Simulation summary

formula	symmetry	theory	result
ordered In0.5Ga1.5O3	Cm, monoclinic	r2SCAN	cell volume 227.8 Å³; number of atoms in the cell 20
NbCrCSi	R3m, rhombohedral	PBEsol	cell volume (hexagonal axes) 146.3 Å³; number of formula units Z 3
Sn6Ru4Gd	I-42m, tetragonal	PBE+U	cell volume 474.1 Å³; number of atoms in the cell 22
thiospinel Co2ZnS4	-	MACE-MPA-0 (machine-learned potential)	cell volume (56 atoms) 898.3 Å³
MnH4P2O4	R-3, rhombohedral	r2SCAN	cell volume (hexagonal axes, 198 atoms) 2964 Å³
Ga3AsS3	P2221, orthorhombic	r2SCAN+rVV10	cell volume 303.7 Å³; number of formula units Z 2
Cd2ZnF2Br4	I4/mmm, tetragonal	r2SCAN	cell volume 537.5 Å³; number of formula units Z 2; volume per atom 29.86 Å³
Fe3O3Br2	Immm, orthorhombic	r2SCAN+rVV10	cell volume 254.7 Å³; number of atoms in the cell 16
ordered Ge0.5Si2.5N4	Pm, monoclinic	PBEsol	cell volume 152.5 Å³; number of atoms in the cell 14
YAuSe2	R-3m	PBEsol	cell volume (hexagonal axes) 354.0 Å³; number of formula units Z 3
In12P10S3	Cmc21, orthorhombic	r2SCAN+rVV10	cell volume 2593 Å³; number of atoms in the cell 100
cassiterite (tin(IV) oxide)	-	MACE-MPA-0+D3(BJ) (machine-learned potential)	cell volume 73.97 Å³; number of atoms in the cell 6; volume per atom 12.33 Å³